r2SCAN meta-GGA gives K2O3Os (space group P63/m) a computed direct band gap of 1.93 eV and a computed band gap including spin-orbit coupling of 1.61 eV. r2SCAN+rVV10 predicts that K3La2NpS6 (space group C2/m) has a heat of formation of -2.12 eV atom⁻¹. r2SCAN meta-GGA predicts that the (010) facet of Ge2La2Pd (space group C2/m) (8.8 Å thick film) has a density of states N(E) averaged over approximately E_F ± 0.2 eV of 0.536 states/eV per atom. r2SCAN+rVV10 with HSE06 band edges gives the O self-interstitial (O_i) in anti-CdCl2-type Cs2O (remark: further charges may be stable) an E_ZPL (hole capture, initial charge -1) of 1.67 eV and a reorganization energy for hole capture by the q = -1 defect of 1.49 eV. r2SCAN+rVV10 with HSE06 band edges predicts that a substitutional P impurity at the S site (P_S) in KRbS (space group Pnma) has an unpaired-spin count for q = +2 of 1, an unpaired-spin count for q = 0 of 1 and an unpaired-spin count for q = -1 of 0.00. SOGGA predicts that Cu4ScTiZr6 (space group I4mm) has a computed band gap of 0.00 eV. r2SCAN meta-GGA gives MnZr2S4 (space group Cm) a DOS(E_F) of 0.24 per eV per atom. r2SCAN meta-GGA predicts that Ca2S6Sc3 (space group C2/m) has an unscreened free-carrier plasma energy ħω_p of 2.67 eV, a minimum unscreened plasma energy over polarizations of 2.35 eV, a lowest volume plasmon energy E_p of 1.15 eV, a width of the transparent window on the high-energy side of the plasmon of 1.89 eV, a solar-weighted absorptance of an optically thick sample of 75 % and a fraction of daylight transmitted by a 10-nm-thick film of 90 %. r2SCAN+rVV10 gives WSi2(001) with a Cu(001) overlayer an ideal work of separation of 3.46 J/m², a W_adh (upper limit 2 × metal surface energy) of 3.46 J/m², a wetting angle θ of 45 degrees and a metal–substrate distance of 1.56 Å. r2SCAN meta-GGA gives CrFP2 (space group Cmcm) an E_hull of 366 meV atom⁻¹, an E_coh of 3.69 eV atom⁻¹ and a mass per unit volume of 3.49 g/cm3. When Cl3La (P63/m) is measured, the density is 3.85 g/cm³ (Ce-activated) and a = 7.483, c = 4.375 Å. DFT (PBEsol) predicts that hexagonal Cl3La has a mass per unit volume of 3.954 g/cm3, an avg. NN distance r_NN of 2.915 Å, a lattice parameter a of 7.429 Å, a c of 4.310 Å and an average bond length from La to its 9 closest atoms of 2.921 Å. r2SCAN meta-GGA gives Y4Ag3In2 (space group C2/m) a principal component of the electric field gradient at the indium site of 3.03 ×10²¹ V/m², an EFG asymmetry parameter η at the In site of 0.14, an unsigned quadrupole coupling constant (QCC) of In of 56.6 MHz and a highest-frequency In NQR line of 9.41 MHz. r2SCAN+rVV10 gives BaVP (space group P4/nmm) a relaxation strain of the exfoliated layer of 0.0 %, a basal spacing of the crystal of 10.65 Å and a closest atomic contact between neighboring layers of 5.14 Å. r2SCAN meta-GGA gives the (121) facet of AlHo2Si2 (space group Immm) (Ho-terminated, with Si beneath) a surface formation energy of 1.25 J/m². r2SCAN+rVV10 gives Pm-3m YMg(100) on I-42d CdGeAs2(100) a minimum interfacial distance of 2.61 Å and an interface dipole potential step ΔV of -1.44 eV. r2SCAN meta-GGA predicts that the (121) facet of GeMn4 (space group I4/m) has a surface formation energy of 1.42 J/m². AM05 predicts that CdRuTi3Zn (space group I4/mmm) has a density of states N(E) averaged over approximately E_F ± 0.4 eV of 0.798 states/eV per atom. r2SCAN shifted to the HSE06 gap gives NaNpS2 (space group I41/amd) a computed E_onset − E_g of 0.15 eV, a photon energy hν at the 10 per micron onset of direct absorption of 1.56 eV, a 589 nm absorption coefficient due to k-conserving transitions of 17 per μm and a photovoltaic efficiency limit of a 0.5 μm film from direct optical transitions of 28.6 %. r2SCAN meta-GGA predicts that HfIrScZn (space group F-43m) has a Bader partial charge averaged over Sc sites of 1.60 e, a Bader partial charge averaged over Hf sites of 1.57 e, a Bader partial charge averaged over Ir sites of -2.54 e and a Bader partial charge averaged over Zn sites of -0.62 e. When unstrained AgAlS2 (chalcopyrite, I-42d) is measured, the band gap is 3.13 eV. DFT-LDA gives AgAlS2 (space group P3m1) (-1% biaxial strain parallel to (10-10)) a computed band gap of 1.68 eV. r2SCAN meta-GGA gives Al3CaSc5 (space group P63/mcm) a bulk modulus of 64 GPa. r2SCAN meta-GGA predicts that ErLaS3 (space group P21/m) has a mean atoms-in-molecules (AIM) basin volume for La of 20.5 Å3, a mean atoms-in-molecules (AIM) basin volume for Er of 14.9 Å3 and a mean atoms-in-molecules (AIM) basin volume for S of 27.4 Å3. r2SCAN+SOC gives MnO4Sb (space group Cmmm) a m_orb(Mn) for M ∥ [0.02 1 0] of -0.025 μ_B. r2SCAN meta-GGA predicts that AlBiO3 (space group Pcca) has an electronic contribution to the dielectric constant from r2SCAN of 4.37.